Ti3SeCl7 (No. 143) by r2SCAN+U+rVV10 → V_zz at the Ti nucleus 6.40 ×10²¹ V/m², titanium electric field gradient (EFG) asymmetry parameter 0.26, Ti NQCC (absolute value) 38.2 MHz, maximum titanium nuclear quadrupole resonance (NQR) frequency 8.14 MHz, V_zz at the Se nucleus -2.64 ×10²¹ V/m², selenium electric field gradient (EFG) asymmetry parameter 0.00
BaPd4CuSb2 (No. 166) by r²SCAN → V_zz at the Ba nucleus -5.48 ×10²¹ V/m², barium electric field gradient (EFG) asymmetry parameter 0.00, Ba NQCC (absolute value) 31.3 MHz, maximum barium nuclear quadrupole resonance (NQR) frequency 15.6 MHz, V_zz at the Cu nucleus -1.22 ×10²¹ V/m², copper electric field gradient (EFG) asymmetry parameter 0.00
TaNb (No. 11) by r²SCAN → V_zz at the Ta nucleus 3.74 ×10²¹ V/m², tantalum electric field gradient (EFG) asymmetry parameter 0.59, Ta NQCC (absolute value) 286 MHz, maximum tantalum nuclear quadrupole resonance (NQR) frequency 59.2 MHz, V_zz at the Nb nucleus -1.26 ×10²¹ V/m², niobium electric field gradient (EFG) asymmetry parameter 0.22
PdZr2S4 (No. 227) by r²SCAN → V_zz at the Pd nucleus 0.00 ×10²¹ V/m², V_zz at the Zr nucleus -0.50 ×10²¹ V/m², zirconium electric field gradient (EFG) asymmetry parameter 0.00, Zr NQCC (absolute value) 2.14 MHz, maximum zirconium nuclear quadrupole resonance (NQR) frequency 0.643 MHz, V_zz at the S nucleus 2.41 ×10²¹ V/m²
SrCa2Cu2Si2 (No. 166) by r²SCAN → V_zz at the Sr nucleus -3.57 ×10²¹ V/m², strontium electric field gradient (EFG) asymmetry parameter 0.00, Sr NQCC (absolute value) 26.4 MHz, maximum strontium nuclear quadrupole resonance (NQR) frequency 4.39 MHz, V_zz at the Ca nucleus 3.07 ×10²¹ V/m², calcium electric field gradient (EFG) asymmetry parameter 0.00
RhSbS4 (C2/m) by r2SCAN+rVV10 → V_zz at the Rh nucleus 2.49 ×10²¹ V/m², rhodium electric field gradient (EFG) asymmetry parameter 0.18, V_zz at the Sb nucleus -9.43 ×10²¹ V/m², antimony electric field gradient (EFG) asymmetry parameter 0.36, Sb NQCC (absolute value) 124 MHz, maximum antimony nuclear quadrupole resonance (NQR) frequency 36.3 MHz
CrSiO2 (No. 13) by r2SCAN+U → V_zz at the O nucleus 3.90 ×10²¹ V/m², oxygen electric field gradient (EFG) asymmetry parameter 0.23, O NQCC (absolute value) 2.41 MHz, maximum oxygen nuclear quadrupole resonance (NQR) frequency 0.717 MHz
ScMgZrZn (No. 99) by r²SCAN → V_zz at the Zn nucleus -1.15 ×10²¹ V/m², zinc electric field gradient (EFG) asymmetry parameter 0.00, Zn NQCC (absolute value) 3.40 MHz, maximum zinc nuclear quadrupole resonance (NQR) frequency 1.02 MHz
Sr2NiAsN (P4/mmm) by r²SCAN → V_zz at the N nucleus -3.44 ×10²¹ V/m², nitrogen electric field gradient (EFG) asymmetry parameter 0.00, N NQCC (absolute value) 1.70 MHz, maximum nitrogen nuclear quadrupole resonance (NQR) frequency 1.27 MHz
SrNi2 (No. 12) by r²SCAN → V_zz at the Sr nucleus -8.91 ×10²¹ V/m², strontium electric field gradient (EFG) asymmetry parameter 0.70, Sr NQCC (absolute value) 65.7 MHz, maximum strontium nuclear quadrupole resonance (NQR) frequency 10.5 MHz
Ag2InTeSe4 (No. 119) by r²SCAN → V_zz at the In nucleus -6.06 ×10²¹ V/m², indium electric field gradient (EFG) asymmetry parameter 0.00, In NQCC (absolute value) 113 MHz, maximum indium nuclear quadrupole resonance (NQR) frequency 18.9 MHz, V_zz at the Te nucleus 26.9 ×10²¹ V/m², tellurium electric field gradient (EFG) asymmetry parameter 0.00
LaPdPtIn (No. 160) by r²SCAN → V_zz at the La nucleus -9.08 ×10²¹ V/m², lanthanum electric field gradient (EFG) asymmetry parameter 0.00, La NQCC (absolute value) 45.2 MHz, maximum lanthanum nuclear quadrupole resonance (NQR) frequency 9.69 MHz, V_zz at the Pd nucleus 9.24 ×10²¹ V/m², palladium electric field gradient (EFG) asymmetry parameter 0.00
Pd4Pt4Te (No. 139) by r²SCAN → V_zz at the Pd nucleus -3.92 ×10²¹ V/m², Pd NQCC (absolute value) 62.6 MHz, maximum palladium nuclear quadrupole resonance (NQR) frequency 18.6 MHz, V_zz at the Te nucleus -2.87 ×10²¹ V/m², tellurium electric field gradient (EFG) asymmetry parameter 0.00
Sc2ZrN3 (P-3m1) by r²SCAN → V_zz at the Sc nucleus 0.20 ×10²¹ V/m², scandium electric field gradient (EFG) asymmetry parameter 0.00, Sc NQCC (absolute value) 1.08 MHz, maximum scandium nuclear quadrupole resonance (NQR) frequency 0.232 MHz, V_zz at the Zr nucleus -0.76 ×10²¹ V/m², zirconium electric field gradient (EFG) asymmetry parameter 0.00
Rb3Cd2NiF9 (P-3m1) by r2SCAN+U → V_zz at the Cd nucleus -0.43 ×10²¹ V/m², cadmium electric field gradient (EFG) asymmetry parameter 0.03, V_zz at the Ni nucleus 0.017 ×10²¹ V/m², nickel electric field gradient (EFG) asymmetry parameter 0.09, Ni NQCC (absolute value) 0.068 MHz, maximum nickel nuclear quadrupole resonance (NQR) frequency 0.034 MHz
BiRuSbO6 (P-31c) by r²SCAN → V_zz at the Bi nucleus -9.81 ×10²¹ V/m², bismuth electric field gradient (EFG) asymmetry parameter 0.00, Bi NQCC (absolute value) 100 MHz, maximum bismuth nuclear quadrupole resonance (NQR) frequency 16.7 MHz, V_zz at the Ru nucleus -18.2 ×10²¹ V/m², ruthenium electric field gradient (EFG) asymmetry parameter 0.00